| Crystal | Symmetry | Case | Theory | Result |
|---|---|---|---|---|
| Gd6MoO12 | R-3 | - | r2SCAN | bulk over shear modulus 2.23; longitudinal sound speed 5.58 km/s; transverse sound speed 2.95 km/s; mean sound speed 3.30 km/s; Debye temperature 407 K; minimum lattice thermal conductivity 1.1 W/(m K) |
| Ge2P2Se6 | R-3 | interstitial H | the study of a defect in HSE06 (with r²SCAN+rVV10's lattice and size correction) | defect's donor level by HSE06, below the conduction-band bottom 1.11 eV; defect's acceptor level by HSE06, above the valence-band top 0.48 eV; defect's deepest level by HSE06, from the nearer band edge 0.48 eV; formation energy of interstitial H⁺ at the valence-band top, from H2 gas, by HSE06 0.92 eV |